crystal  symmetry  method  ΔEf [eV per atom]
KNaAs₃  Fmmm, orthorhombic  r²SCAN+rVV10  -0.47
CaNiIn₂O₅  Pmc2₁, orthorhombic  r²SCAN+U  -2.06
CaLa₂ZnN  P4/mmm, tetragonal  r²SCAN+rVV10  -0.72
ZnMnCrTe₃  Pm, monoclinic  r²SCAN+rVV10  -0.39
ZrTi₂NbN₄  P4/mmm, tetragonal  SevenNet-0 (machine-learned potential)  -1.53
Zr₈NiPdGa₂  P422, tetragonal  DFT (PBEsol)  -0.44
ZnCrPa2O8  C2/m  DFT (r2SCAN)  -2.92
SrRuIn₄  Cmcm, orthorhombic  DFT (r2SCAN)  -0.30